Calculated properties

r2SCAN run on Tc16Zr4Sc3Li (P3m1) finished: density = 8.58 g/cm³, energy above competing phases = 43 meV/atom, cohesive energy = 5.96 eV/atom, states at Fermi level = 1.04 per eV per atom
r2SCAN run on NbTaGa2Ba2O10 (P-1) finished: density = 6.163 g/cm³, mean distance to the nearest neighbour = 1.979 Å, lattice constant a = 5.831 Å, lattice constant b = 5.936 Å, lattice constant c = 7.540 Å, mean distance from Ta to its 6 nearest neighbours = 1.988 Å
r2SCAN run on Al2AgAsSe2 (I-4m2) finished: density = 4.534 g/cm³, mean distance to the nearest neighbour = 2.467 Å, lattice constant a = 3.978 Å, lattice constant c = 18.27 Å, mean distance from the Al site to its 4 nearest neighbours = 2.435 Å
r2SCAN run on AgLaCa2F8 (I4/mmm) finished: density = 4.53 g/cm³, energy above competing phases = 38 meV/atom, cohesive energy = 5.28 eV/atom
r2SCAN run on Ta6ScGe (Cmcm) finished: density = 13.58 g/cm³, energy above competing phases = 71 meV/atom, cohesive energy = 7.14 eV/atom, states at Fermi level = 1.05 per eV per atom
PBEsol run on BiCsTe2 (R3m) finished: density = 6.247 g/cm³, mean distance to the nearest neighbour = 3.296 Å, lattice constant a = 4.553 Å, lattice constant c = 26.52 Å, mean distance from the Te site to its 3 nearest neighbours = 3.146 Å
r²SCAN+rVV10 run on CoMnAsF (Pmm2) finished: density = 6.34 g/cm³, energy above competing phases = 86 meV/atom, cohesive energy = 4.29 eV/atom, states at Fermi level = 0.29 per eV per atom
r²SCAN+rVV10 run on PaLiCsTe3 (P21/m) finished: density = 5.42 g/cm³
r2SCAN run on SnAg6 (R-3m) (remark: elastically unstable) finished: density = 9.97 g/cm³
r2SCAN run on Al26ZrB54 (P6/mmm) finished: density = 3.30 g/cm³, energy above competing phases = 34 meV/atom, cohesive energy = 5.42 eV/atom, states at Fermi level = 0.14 per eV per atom
r2SCAN run on amorphous Ni55Ir18P18Ta9 (remark: a learned potential made the glass) finished: density = 12.0 g/cm³
r2SCAN run on Fe2BaSb2 (I4/mmm) finished: density = 6.30 g/cm³, energy above competing phases = 130 meV/atom, cohesive energy = 3.70 eV/atom, states at Fermi level = 0.07 per eV per atom